Simulation summary

Q: What does DFT-r2SCAN give for orthorhombic AlCa₂Cu [Amm2]?
A: The DOS(EF) is 0.69 per eV per atom.

Q: What does DFT-r2SCAN give for orthorhombic Pd₂RhY₅ [Pbam]?
A: The DOS(EF) is 0.76 per eV per atom.

Task: estimate the DFT-r2SCAN result for trigonal AuCu₂Y₃ [P3̄m1].
Answer: DOS(EF) 0.50 per eV per atom

Q: What does DFT-r2SCAN give for monoclinic Ag₄STe₂ [C2/m]?
A: The DOS(EF) is 0.16 per eV per atom.